Calculated properties

compound; theory; remark; result
crystalline vanadium nitride/a-ZrO2, with 4.5 interfacial O atoms per nm²; DFT (r2SCAN); "a learned potential made the glass; this method failed its lab check"; metal gate effective work function 4.987 eV
CoZr/a-ZrO2; DFT (r2SCAN); "a learned potential made the glass; this method failed a lab check: effective work function on HfO₂"; metal gate effective work function 3.69 eV
Sc3Al/a-ZrO2; DFT (r2SCAN); "a learned potential made the glass; this method failed a lab check: effective work function on HfO₂"; metal gate effective work function 3.56 eV
AlSi/a-HfO2; DFT (r2SCAN); "a learned potential made the glass; this method failed a lab check: effective work function on HfO₂"; metal gate effective work function 3.392 eV
Cd3Nb/a-SiO2; DFT (r2SCAN); a learned potential made the glass; "metal gate effective work function 3.82 eV; vacuum WF of the gate electrode with the dielectric removed 3.88 eV; work per unit area to separate the interface without relaxation 0.205 J/m2"
crystalline Ta3NbN4/a-HfO2, with 2 interfacial O atoms per nm²; DFT (r2SCAN); "a learned potential made the glass; this method failed its lab check"; metal gate effective work function 4.073 eV
Nb3W/a-ZrO2; DFT (r2SCAN); "a learned potential made the glass; this method failed a lab check: effective work function on HfO₂"; metal gate effective work function 3.937 eV
crystalline TiZrN2/a-HfSiO4, with 2 interfacial O atoms per nm²; DFT (r2SCAN); "a learned potential made the glass; this method failed its lab check"; metal gate effective work function 4.403 eV
crystalline Ta3MoC4 on amorphous ZrO2 with 7 O/nm² between them; DFT (r2SCAN); "a learned potential made the glass; this method failed its lab check"; metal gate effective work function 3.915 eV
crystalline Hf3ZrC4 on amorphous ZrO2 with 2 O/nm² between them; DFT (r2SCAN); "a learned potential made the glass; this method failed its lab check"; metal gate effective work function 3.653 eV